Computed values

When a neutral Ca-on-Pt antisite (next to 2 Ca and 5 La) in CaLa3Pt2 in Pmc21 (24-atom cell, from the pure elements) is calculated with rMS-RPBEl (remark: doubtful: it includes the strain energy of another functional's geometry), the formation energy is 4.46 eV.
When B8O in Cm is calculated with r²SCAN, the bulk over shear modulus is 1.08, the longitudinal sound speed is 13.7 km/s, the transverse sound speed is 8.82 km/s, the mean sound speed is 9.69 km/s, the Debye temperature is 1482 K and the minimum lattice thermal conductivity is 4.6 W/(m K).
When Ga2RhY6 in P-62m is calculated with r²SCAN, the colour CIELAB (L*) is 73, the colour CIELAB (a*) is 1, the colour CIELAB (b*) is 1 and the colour CIELAB (C*) is 2.
When VTiGeN in P-3m1 is calculated with r²SCAN, the width of hyperbolic range is 0.00 eV and the mean interband ε2 from 800 to 2500 nm is 45.
We ran r2SCAN with HSE06 band edges on a N-for-O substitution (N_O) in ordered Hf0.875Zr0.125O2 in P-1 (Wyckoff position 2i (0.39, 0.85, 0.98)) (remark: further charges may be stable) and found that its transition level above valence band (0/-1) is 1.47 eV and its transition level below conduction band (0/-1) is 4.12 eV.
We ran r²SCAN on Ga2PdHf in Pnma and found that its states at Fermi level with spin-orbit coupling is 0.16 per eV per atom.
We ran GGA-PBEsol on Sn3CuSr in I4mm and found that its lowest optical phonon at the zone centre (negative if imaginary) is 58.60 cm⁻¹, its resistivity from phonons at 300 K (in the basal plane) is 14.47 μΩ cm, its resistivity from phonons at 300 K (along c) is 83.70 μΩ cm, its electron-phonon coupling constant λ is 0.450 and its electrons' mean free path at 300 K is 9.383 nm.
When Mn7GeN2 in P4/mmm is calculated with r2SCAN+DMFT at 600 K with no U on the anions and a fixed double counting, the daylight transmittance of a metal's 10 nm film by DMFT is 24 %, the paramagnet's gap in DMFT's optics is 0.0 eV, the weight of the conductivity under 0.5 eV by DMFT, as a share of the bands' is 57 %, the absorption coefficient at 5000 nm by DMFT is 22.0 per μm, the reflectance at 5000 nm by DMFT is 80 % and the solar absorptance of a flat surface by DMFT is 41.9 %.
We ran r²SCAN on PbNpP2O8 in R-3 and found that its magnetisation is 0.22 T.
When Sc3C2S2 in C2/m is calculated with r²SCAN, the volume is 15.2 Å³ per atom.
We ran MVS on HfSi2O6 in Cm and found that its mean electron effective mass is 1.04 electron masses.
When KFrBr2 in R-3m (in the unit cell of FrKCl2) is calculated with r2SCAN+D3(BJ), the lowest optical phonon at the zone centre (negative if imaginary) is 67.90 cm⁻¹, the mean electronic relative permittivity is 2.768, the long-wavelength refractive index (mean over directions) is 1.664 and the birefringence (extraordinary less ordinary index) is 0.017.
We ran r²SCAN on GaZnCuMg3Y3 in P-6 (remark: metallic, and in good metals electrons carry most of the heat) and found that its bulk over shear modulus is 1.77, its longitudinal sound speed is 4.95 km/s, its transverse sound speed is 2.81 km/s, its mean sound speed is 3.12 km/s, its Debye temperature is 331 K and its minimum lattice thermal conductivity is 0.74 W/(m K).
When Zn2GeSiP4 in I-4 is calculated with GGA-PBEsol, the mean electron effective mass is 0.48 electron masses.
We ran r2SCAN + spin-orbit coupling on hole carriers in CuZrSiP in P4/nmm (remark: The undoped crystal's own electrons and holes change the coefficient by 10 μV/K or more up to 10²¹ per cm³ at 300 K, up to 10²¹ at 600 K and up to 10²¹ at 900 K, and the second set's often at heavier doping and lower temperature too. Those values, of which some even have their sign reversed, hang on the overlap, and on giving electrons and holes the same relaxation time. r2SCAN can close a real gap. HSE06 gives these bands no gap) and found that its Seebeck coefficient at 300 K (doping 1e+18 per cm³) is -7 μV/K, its Seebeck coefficient at 300 K (doping 1e+19 per cm³) is -7 μV/K and its Seebeck coefficient at 300 K (doping 1e+21 per cm³) is -13 μV/K.
When ScY7 in Fm-3m is calculated with r²SCAN, the mean Bader basin volume (Y) is 31.4 Å³ and the mean Bader basin volume (Sc) is 36.9 Å³.
When SrLiBi in P-6m2 is calculated with GGA-PBEsol, the lowest optical phonon at the zone centre (negative if imaginary) is 74.48 cm⁻¹.
When a randomly mixed alloy of BaSi0.75Ge0.25O3 in P212121 is calculated with HSE, the theoretical band gap with spin-orbit coupling is 6.01 eV, the theoretical least direct gap is 6.21 eV and the theoretical gap bowing is 0.81 eV.
When SnBiAg2Te4 in P2/m is calculated with r2SCAN+rVV10, the elastic constant (C44) is 32.0 GPa, the elastic constant (C55) is 29.5 GPa, the elastic constant (C66) is 22.3 GPa, the elastic constant (C15) is -9.3 GPa, the elastic constant (C25) is 9.9 GPa and the elastic constant (C35) is -2.3 GPa.
When IrScSr3O6 in R-3c is calculated with r²SCAN (remark: without LO-TO splitting), the highest zone-center phonon frequency is 624 cm⁻¹.
We ran r2SCAN+U on KAg2FeV2O8 in P-3 and found that its bulk over shear modulus is 2.90, its longitudinal sound speed is 5.28 km/s, its transverse sound speed is 2.57 km/s, its mean sound speed is 2.88 km/s, its Debye temperature is 361 K and its minimum lattice thermal conductivity is 1.0 W/(m K).
We ran PET-OMAD-S (machine-learned potential) on AuNaRb3ICl2 in Pm (+1.5% [100]/[010] shear strain) and found that its lowest optical phonon at the zone centre (negative if imaginary) is 27.13 cm⁻¹.
When a H interstitial defect (H_i) in Cu6BaGe2S8 in Pbcm (at the defect's most favorable μ limit) is calculated with r2SCAN with HSE06 band edges, the formation energy with Fermi level at valence band top (charge +1) is 0.78 eV, the formation energy with Fermi level at valence band top (charge 0) is 2.49 eV and the formation energy with Fermi level at valence band top (charge -1) is 3.20 eV.
When GaRhTa in P-6m2 is calculated with r²SCAN, the interband ε2 (0.5 eV) is 17, the interband ε2 (0.75 eV) is 4.3, the interband ε2 (1 eV) is 6.8, the interband ε2 (1.25 eV) is 11, the interband ε2 (1.5 eV) is 18 and the interband ε2 (2 eV) is 19.